Calculated properties

[DFT (r2SCAN)] Sr3Pd (Pnma): volume = 39 Å³/atom
[DFT (r2SCAN)] ZrSiO4 (I41/amd), La on Zr's site next to interstitial H: binding energy (positive if they attract) (La_Zr(-1) + H_i(+1) → La_Zr–H_i(0)) = 0.48 eV, binding energy (positive if they attract) (La_Zr(-1) + H_i(-1) → La_Zr–H_i(-2)) = -0.02 eV
[r2SCAN+rVV10] Ca₃GeSe₄ (Pmm2): elastic constant (C11) = 102 GPa, elastic constant (C12) = 17.3 GPa, elastic constant (C13) = 42.1 GPa, elastic constant (C22) = 125 GPa, elastic constant (C23) = 15.1 GPa, elastic constant (C33) = 91.5 GPa
[DFT (r2SCAN)] In₂Sr₂Zn (Amm2): plasma frequency = 4.65 eV, rms Fermi velocity = 6.83 ×10⁵ m/s, resistivity times mean free path = 16.5 ×10⁻¹⁶ Ω m², lowest plasma frequency = 4.07 eV, highest plasma frequency = 5.62 eV, resistivity times mean free path along best axis = 11.3 ×10⁻¹⁶ Ω m²
[hybrid DFT (HSE06)] Si2N2O (Cmc21), vacancy of N next to a vacancy of Si (remark: v_N–v_Si can rearrange into a lower defect; v_N can rearrange into a lower defect; a lower state of v_Si(+1) may be missing; v_Si can rearrange into a lower defect): binding energy (positive if they attract) (v_N(+1) + v_Si(+1) → v_N–v_Si(+2)) = 1.89 eV
[r2SCAN+rVV10] C17H16O4S2 (C2/c): field gradient Vzz (S) = 2.02 ×10²¹ V/m², field gradient's asymmetry (S) = 0.82, quadrupole coupling size (S) = 3.40 MHz, highest NQR line (S) = 1.88 MHz
[r2SCAN+rVV10] Se₃V₂ (C2/m): calculated least direct gap = 0.39 eV
[DFT (r2SCAN)] Cm(OH)₃ (P6₃/m): electrons per atom (filled shells, Cm 6d) = 1.1, band centre from the valence band top (filled shells, Cm 6d) = -3.49 eV, electrons per atom (filled shells, Cm 5f) = 7.1, band centre from the valence band top (filled shells, Cm 5f) = -0.49 eV, electrons per atom (filled shells, O 2p) = 4.9, band centre from the valence band top (filled shells, O 2p) = -3.15 eV